Computed values

r²SCAN+U run on gamma-MnO(OH) (P21/c) finished: electron effective mass at 33° from c* = 1.0 m₀, conduction-band effective mass at 33° from the a axis = 6.5 m₀, m_e* along b = 11 m₀
r²SCAN+rVV10 run on PdC6N4H8Cl2 (P-1) finished: electron effective mass along an axis tilted 20 degrees from [101] = 4.6 m₀, electron effective mass along an axis tilted 17 degrees from [11−1] = 10 m₀, electron effective mass along an axis tilted 23 degrees from [1−10] = 24 m₀
r²SCAN+rVV10 run on P2 Se1 (No. 11) finished: m_e* along b = 0.13 m₀, electron effective mass along an axis tilted 19 degrees from [10−1] = 0.42 m₀, electron effective mass along an axis tilted 2 degrees from [101] = 0.60 m₀
r²SCAN+rVV10 run on C4H10ClNO3 (No. 4) finished: m_e* along b = 3.1 m₀, conduction-band effective mass at 2° from the a axis = 4.2 m₀, electron effective mass at 2° from c* = 9.4 m₀
r²SCAN+rVV10 run on Cd2(C4O4)(OH)2 (Pbca) finished: electron effective mass along a = 0.45 m₀, electron effective mass m_e* along the c direction = 0.46 m₀, m_e* along b = 0.88 m₀
r²SCAN+rVV10 run on Cs2 Hg1 Se4 Zn2 (No. 12) finished: m_e* along b = 0.26 m₀, m_e* at 22° from c = 0.33 m₀, electron effective mass along an axis tilted 12 degrees from [101] = 0.48 m₀
DFT-r2SCAN run on Cu2 Gd2 O2 S1 Te1 (No. 99) finished: m_e* in the ab plane = 0.41 m₀, electron effective mass m_e* along the c direction = 0.74 m₀
r²SCAN+rVV10 run on Cs4 Er1 La3 S8 (No. 166) finished: m_e* in the ab plane = 0.60 m₀, electron effective mass m_e* along the c direction = 0.67 m₀
r²SCAN+rVV10 run on Au2 P2 Se6 Tl2 (No. 12) finished: m_e* along b = 0.19 m₀, conduction-band effective mass 14° off the bc-plane normal = 0.33 m₀, m_e* at 14° from c = 0.52 m₀
r²SCAN+U+rVV10 run on HgFe2Br8 (C2/m) finished: electron effective mass m_e* along the c direction = 2.8 m₀
r²SCAN+rVV10 run on TlSnPS4 (Pna21) finished: electron effective mass along a = 0.60 m₀, m_e* along b = 0.62 m₀, electron effective mass m_e* along the c direction = 0.66 m₀
DFT-r2SCAN run on As1 O3 Sc1 (No. 15) finished: electron effective mass along an axis tilted 6 degrees from [10−1] = 1.1 m₀, m_e* along b = 1.6 m₀, electron effective mass along an axis tilted 5 degrees from [101] = 2.1 m₀
r²SCAN+rVV10 run on NaAu(CN3S2)2·3H2O (No. 2) finished: electron effective mass along a = 1.2 m₀, effective electron mass at 8° to the b* axis = 26 m₀
r²SCAN+rVV10 run on C12H11IN2O (P-1) finished: m_e* at 6° from c = 4.2 m₀, electron effective mass along an axis tilted 19 degrees from [1−10] = 10 m₀, conduction-band effective mass at 27° from the a axis = 25 m₀
r²SCAN+rVV10 run on Bi3 Na3 S8 U1 (No. 166) finished: m_e* in the ab plane = 3.4 m₀, electron effective mass m_e* along the c direction = 44 m₀
r²SCAN+U run on Ce1 Cl8 Cs1 Cu2 (No. 12) finished: m_e* along b = 3.7 m₀, electron effective mass along a = 4.6 m₀
r²SCAN+rVV10 run on Cd1 Cl6 Ir1 Rb1 (No. 149) finished: m_e* in the ab plane = 7.2 m₀, electron effective mass m_e* along the c direction = 3.7 m₀
DFT-r2SCAN run on F5 K1 Zr1 (No. 2) finished: effective mass of electrons in the [01−1] direction = 6.0 m₀
r²SCAN+rVV10 run on Bi3 Ga1 Te6 (No. 36) finished: electron effective mass along a = 0.12 m₀, m_e* along b = 0.40 m₀, electron effective mass m_e* along the c direction = 1.4 m₀
r²SCAN+U run on K4 Ni1 O4 (No. 137) finished: m_e* in the ab plane = 12 m₀
DFT-r2SCAN run on barium hexafluorozirconate (BaZrF6) (No. 148) finished: m_e* in the ab plane = 5.5 m₀, electron effective mass m_e* along the c direction = 5.0 m₀
r²SCAN+rVV10 run on Bi1 Cs1 S1 Se1 (No. 160) finished: m_e* in the ab plane = 0.17 m₀, electron effective mass m_e* along the c direction = 1.4 m₀
r²SCAN+rVV10 run on Tl3Sr2US6 (C2/m) finished: electron effective mass along a = 1.9 m₀, m_e* along b = 23 m₀
r²SCAN+U run on Cu2 F8 Mn1 (No. 121) finished: m_e* in the ab plane = 7.0 m₀
DFT-r2SCAN run on In1 O9 V3 (No. 15) finished: m_e* at 9° from c = 3.0 m₀, conduction-band effective mass 9° off the bc-plane normal = 4.7 m₀, m_e* along b = 5.7 m₀
r²SCAN+rVV10 run on RbCuBr2F (P21/m) finished: m_e* along b = 2.3 m₀, electron effective mass along an axis tilted 4 degrees from [10−1] = 33 m₀, electron effective mass along an axis tilted 11 degrees from [101] = 45 m₀
DFT-r2SCAN run on Cr1 Er2 S4 (No. 29) finished: m_e* along b = 0.34 m₀, electron effective mass along a = 1.1 m₀, electron effective mass m_e* along the c direction = 1.2 m₀
r²SCAN+U run on nickel gallate (NiGa2O4) (No. 74) finished: m_e* along b = 0.32 m₀, electron effective mass along a = 0.36 m₀, electron effective mass m_e* along the c direction = 0.39 m₀
r²SCAN+rVV10 run on Li1 Rb1 Se4 Y2 (No. 63) finished: electron effective mass along a = 0.28 m₀, m_e* along b = 0.77 m₀, electron effective mass m_e* along the c direction = 1.8 m₀
r²SCAN+U run on K2NiTeO6 (R3) finished: m_e* in the ab plane = 2.6 m₀
DFT-r2SCAN run on SrSnV2O8 (P-3m1) finished: m_e* in the ab plane = 2.2 m₀, electron effective mass m_e* along the c direction = 36 m₀
DFT-r2SCAN run on Cs1 O8 P2 Sb1 (No. 147) finished: m_e* in the ab plane = 0.98 m₀, electron effective mass m_e* along the c direction = 2.1 m₀